compound	symmetry	functional	result
L12 LuPt<sub>3</sub>	-	PET-MAD (a learned potential that was trained on r2SCAN), at its own relaxed structure and not DFT's	conventional cell volume 66.96 Å³; number of formula units Z 1; volume per atom 16.74 Å³
Hf<sub>3</sub>ZrBi<sub>2</sub>P<sub>2</sub>	#156	OFR2	unit cell volume (8 atoms) 168.0 Å³; volume per atom 21.00 Å³
TiNb	#129	r2SCAN meta-GGA	conventional cell volume 70.29 Å³; number of formula units Z 2
La<sub>2</sub>PdPtGa<sub>4</sub>Al<sub>8</sub>	#139	vdW-DF3-opt1	unit cell volume (Z = 2) 602.3 Å³
PtBi<sub>2</sub>Te	#62	r2SCAN+rVV10	unit-cell volume (Z = 4) 426.6 Å³
PdVAsO6	P312	r2SCAN+U	cell volume (Z = 1) 95.04 Å³; volume per atom 10.56 Å³
CuZn<sub>2</sub>Al	#25	HSE12s	unit cell volume 57.40 Å³; number of formula units Z 1; volume per atom 14.35 Å³
GaAl<sub>3</sub>PSb<sub>3</sub>	#6	PET-OMAD-S (machine-learned potential)	unit cell volume 212.0 Å³; number of formula units Z 1
FeHfTa4O13	Amm2	GGA-PBE	unit cell volume (Z = 2) 520.6 Å³
tetragonal scheelite BiVO<sub>4</sub>	#88	GGA-PBEsol	cell volume V (Z = 4) 302.0 Å³; volume per atom 12.58 Å³
zinc-blende HgS	-	MACE-MPA-0 (machine-learned potential)	conventional cell volume (Z = 4) 217.1 Å³
MgAgSn	#216	GGA-PBE	cell volume (12 atoms) 281.0 Å³